Computed values

Q: What does PBE0 give for a defect pair of an Al substitutional on Hf and a La substitutional on Hf in HfO2 [Pca21, orthorhombic] (remark: the host may rearrange around Al_Hf–La_Hf(0))?
A: The transition level above valence band (0/-2) is 1.98 eV.

Task: estimate the r2SCAN+rVV10 result for C18H19Br2FeN6O3S2 [Cc, monoclinic].
Answer: lowest optical phonon at the zone centre (negative if imaginary) 18.42 cm⁻¹

Q: What does r2SCAN meta-GGA give for Zr3NiPdAuAl3 [P-6, hexagonal]?
A: The volume is 17.4 Å³ per atom.

Q: What does r2SCAN+rVV10 give for WOF4 [I4, tetragonal]?
A: The density is 5.806 g/cm³, the lattice constant a is 6.317 Å and the lattice constant c is 3.955 Å.
When WOF4 (monoclinic, C2/m) is measured, the density is 5.07 g/cm³ (298 K).

Task: estimate the r2SCAN meta-GGA result for YMoN2 [Pnma, orthorhombic].
Answer: permittivity at 633 nm (ε1) 11 and permittivity at 633 nm (ε2) 10

Task: estimate the DFT (PBEsol) result for TiMnIr6 [P-6m2, hexagonal].
Answer: net moment 0.08 μB per atom

Task: estimate the r2SCAN meta-GGA result for Ca2YGa8 [Immm].
Answer: colour CIELAB (L*) 79, colour CIELAB (a*) 1, colour CIELAB (b*) 0.00 and colour CIELAB (C*) 1

Task: estimate the r2SCAN meta-GGA result for HfZrN [P3m1].
Answer: bulk modulus 166 GPa